DFT results

trigonal Y3MgAl8 [P3m1]
functional: r²SCAN
small-sphere absorption in water over the 400–700 nm range: 11 μm²/μm³
small-sphere absorption in water over the 700–1350 nm range: 4.4 μm²/μm³

tetragonal Sc5Pt4Cu [P4/mmm]
functional: r²SCAN
interband imaginary permittivity ε″ at 0.5 eV: 93
interband imaginary permittivity ε″ at 0.75 eV: 36
interband imaginary permittivity ε″ at 1 eV: 17
interband imaginary permittivity ε″ at 1.25 eV: 13
interband imaginary permittivity ε″ at 1.5 eV: 7.8
interband imaginary permittivity ε″ at 2 eV: 5.7

SmRh3C [Pm-3m], (111) surface, ending in half a plane of C over SmRh3
functional: r²SCAN
mean in-plane tensile surface stress: 2.0 N/m

orthorhombic SrYCuSe2S [Cmcm], at T = 300 K
functional: r²SCAN
κ_lat: 2.1 W/(m K)
isotope-pure lattice thermal conductivity (LTC): 2.1 W/(m K)
lattice thermal conductivity at a grain size of 100 nm: 1.6 W/(m K)
lattice thermal diffusivity: 1.2 mm²/s
isochoric heat capacity per unit volume: 1.70 MJ/(m³ K)
C_v-weighted anharmonic phonon linewidth as % of frequency: 3.5

Sr2AuGa4Al3 [P-4m2]
functional: r²SCAN
interband imaginary permittivity ε″ at 0.5 eV: 42
interband imaginary permittivity ε″ at 0.75 eV: 29
interband imaginary permittivity ε″ at 1 eV: 28
interband imaginary permittivity ε″ at 1.25 eV: 20
interband imaginary permittivity ε″ at 1.5 eV: 24
interband imaginary permittivity ε″ at 2 eV: 21

orthorhombic MnV2O5 [Cmcm], at T = 300 K
functional: r2SCAN+U
Λ_median of heat-carrying phonons: 58 nm
κ-weighted median phonon speed: 3.7 km s⁻¹
median τ of heat-carrying phonons: 12 ps

monoclinic CrTeS4 [P2/m]
functional: r2SCAN+rVV10
elastic stiffness C44: 10.7 GPa
elastic stiffness C55: 14.7 GPa
elastic stiffness C66: 61.6 GPa
elastic stiffness C15: 5.6 GPa
elastic stiffness C25: -5.7 GPa
elastic stiffness C35: -0.2 GPa

trigonal HfZr2C3 [P3m1], +1.6% equibiaxial strain in (0001)
functional: HSE
minimum optical phonon frequency ω_min at the Γ point (imaginary modes negative): 86.09 cm⁻¹

tetragonal Ba2ScO3F [I4mm], substitutional La impurity at the Ba site, crystallographic site 2a located at 0, 0, 0.28
functional: r2SCAN with HSE06 band edges
remark: further charges may be stable
number of unpaired electrons (q = +1): 0.00
number of unpaired electrons (q = 0): 1

trigonal Sr2Cu2CmRuO9 [P3m1]
functional: r²SCAN
calculated band gap including spin-orbit coupling: 0.00 eV

hexagonal Hf3Zr3FeSn2 [P-62m]
functional: r²SCAN
modulus of the Fe atomic spin moment with SO coupling: 1.59 μ_B

triclinic Ba3Nb2O2(PO4)4 [P-1], substitutional K impurity at the Ba site, Wyckoff position 2i (0.51, 0.77, 0.41), at the chemical potential limit that most favours the defect
functional: r2SCAN with HSE06 band edges
remark: further charges may be stable
energy of defect formation with the Fermi level at the gap centre: 0.36 eV

ZnNi2F6 [P42/mnm], at 600 K
functional: r2SCAN+U
intragrain lattice thermal conductivity along a for a grain size of 100 nm: 3.9 W/(m K)
phonon thermal conductivity in the b direction inside one 100 nm grain: 3.9 W/(m K)
κ_L along c in a single 100 nm grain: 5.3 W/(m K)

NiCu3 [P2/m]
functional: r²SCAN
D(E_F): 0.47 per eV per atom

tetragonal Bi2O2Te [I4/mmm]
functional: r²SCAN
mean vibrational frequency: 181 cm⁻¹
Debye characteristic temperature from the first moment of the phonon spectrum: 346 K
widest phononic band gap: 62 cm⁻¹
vibrational zero-point energy: 33.6 meV/atom
specific heat capacity at constant volume c_V (T = 298 K): 0.197 J g⁻¹ K⁻¹

HgInGaSe2S2 [C2], (001) surface
functional: r²SCAN
E_surf: 0.43 J/m^2

monoclinic Ba3Pd3Zn3AlSi2 [Cm]
functional: MACE-MPA-0 (machine-learned potential)
minimum optical phonon frequency ω_min at the Γ point (imaginary modes negative): 49.14 cm⁻¹

monoclinic VNi5 [C2/m], +1.5% strain along [001], no Poisson relaxation
functional: PET-OMat-S (machine-learned potential)
minimum optical phonon frequency ω_min at the Γ point (imaginary modes negative): 169.7 cm⁻¹

tetragonal ordered Cs0.5Li0.5Br [P4/nmm]
functional: r2SCAN+rVV10
shortest Li–Br bond length: 2.48 Å
shortest Cs–Br bond length: 3.57 Å

rhombohedral K2Zr(IO3)6 [R-3], holes
functional: r2SCAN + spin-orbit coupling
max. power factor/τ (T = 300 K): 5.6 ×10¹⁰ W/(m K² s)
max. power factor/τ (T = 600 K): 7.0 ×10¹⁰ W/(m K² s)
max. power factor/τ (T = 900 K): 7.8 ×10¹⁰ W/(m K² s)

hexagonal RhZn2Ga [P63/mmc]
functional: r²SCAN
unscreened intraband plasma energy: 6.10 eV
minimum unscreened plasma energy over polarizations: 4.94 eV
lowest plasmon energy ħω_pl: 14.36 eV
localised surface plasmon Q factor (−ε_1/ε_2) for 633 nm light: 0.32
absorptance averaged over the solar spectrum in the opaque limit: 37 %
daylight transmittance of a 10 nm film: 39 %

rhombohedral Zr2Ta4Al7 [R-3m]
functional: r²SCAN
calculated VBM–CBM gap: 0.00 eV

rhombohedral SbN9 [R-3], pressurized to 2 GPa
functional: PET-OMat-S+D3(BJ) (machine-learned potential)
minimum optical phonon frequency ω_min at the Γ point (imaginary modes negative): 76.15 cm⁻¹

tetragonal Tl2NiCl5 [I4mm]
functional: r²SCAN
second-order elastic constant C33: 22.73 GPa
second-order elastic constant C44: 0.97 GPa
largest local magnetic moment (spin contribution): 0.852 μ_B